Simulation summary

compound & symmetry & case & method & remark & E(+2/0) - E_VBM [eV] & E_CBM - E(+2/0) [eV] & E(0/-2) - E_VBM [eV] & E_CBM - E(0/-2) [eV] \\
\hline
Hg2MgS3 & Cmc21 & antisite sulfur on the mercury sublattice (SHg) & HSE06 & further charges may be stable & 0.76 & 0.99 & 1.38 & 0.38 \\